DFT results

DFT (PBEsol) gives cubic cadmium bromide (Fm-3m, cubic) (remark: without LO-TO splitting) a top zone-centre optical mode of 120 cm⁻¹.
r²SCAN+rVV10 gives monoclinic aluminum chloride (C2/m, monoclinic) (remark: without LO-TO splitting) a top zone-centre optical mode of 448 cm⁻¹.